Calculated properties

## magnesium telluride [P-3m1, trigonal], element: Te
r2SCAN+rVV10 results
surface V_Te formation energy: 3.70 eV